DFT results

A15 Ta3Sn
functional: MACE-MPA-0 (machine-learned potential)
cell volume: 148.7 Å³
number of formula units Z: 2

TiSnO4 [Cmmm]
functional: r²SCAN+rVV10
volume of the unit cell: 134.2 Å³
number of formula units Z: 2

Ag
functional: PW91
unit cell volume: 70.96 Å³
number of atoms in the cell: 4

Cu2Sn [Pnma]
functional: PET-OMAD-S (machine-learned potential)
unit cell volume (Z = 4): 186.6 Å³

NaLi2ErI6 [C2]
functional: r²SCAN+rVV10
unit-cell volume (Z = 2): 687.8 Å³

La2InGa2 [Cmmm]
functional: r²SCAN
cell volume: 265.3 Å³
number of formula units Z: 2

VCoGe [Pnma]
functional: r²SCAN
unit cell volume (Z = 4): 155.6 Å³

NiPd3Ga4 [R3]
functional: r²SCAN
conventional cell volume (hexagonal axes, Z = 3): 340.1 Å³

MnNiRhSn [F-43m]
functional: GGA-PBE
unit cell volume (Z = 4): 237.9 Å³

cubic Laves phase HfMo2
functional: HSE
volume of the unit cell (Z = 8): 427.5 Å³

WMoRu2 [P4/mmm]
functional: rMS-RPBEl
cell volume V (4 atoms): 58.48 Å³
volume per atom: 14.62 Å³

B2 RuGa
functional: GGA-PBE
unit-cell volume (Z = 1): 27.81 Å³

MAX-phase V2GeC
functional: PET-OMat-S (machine-learned potential)
unit cell volume (8 atoms): 95.03 Å³

C4H4AlI3N2 [P-1]
functional: rVV10
unit-cell volume (Z = 2): 533.8 Å³
volume per atom: 19.07 Å³

Al2NP [R3m]
functional: MACE-MPA-0 (machine-learned potential)
volume of the unit cell (hexagonal axes): 181.9 Å³
number of formula units Z: 3

Ru2NiCu [R3m]
functional: PET-OMat-S (machine-learned potential)
unit cell volume (hexagonal axes): 153.8 Å³
number of atoms in the cell: 12
volume per atom: 12.81 Å³

BiSb2Te3 [P-3m1]
functional: r²SCAN
volume of the unit cell: 415.1 Å³
number of atoms in the cell: 12
volume per atom: 34.59 Å³

Ta13O33 [C2]
functional: r²SCAN
unit cell volume: 1271 Å³
number of atoms in the cell: 92

SrMg5P4 [P-3m1]
functional: r²SCAN
unit cell volume (10 atoms): 212.2 Å³

Sr2CuF6 [Cmce]
functional: r²SCAN+U
volume of the conventional unit cell: 536.0 Å³
number of atoms in the cell: 36
volume per atom: 14.89 Å³

CoMgZn3O5 [Imm2]
functional: rigid-ion Morse (force field)
cell volume: 184.8 Å³
number of atoms in the cell: 20

AgNbO3 [P2_1/c]
functional: r²SCAN
volume of the conventional unit cell (Z = 4): 244.7 Å³

TaRhPtZn [I-4m2]
functional: HSE
unit cell volume (8 atoms): 118.5 Å³

Ti2MoCu3 [P3m1]
functional: PET-OMat-S (machine-learned potential)
conventional cell volume: 86.07 Å³
number of atoms in the cell: 6
volume per atom: 14.35 Å³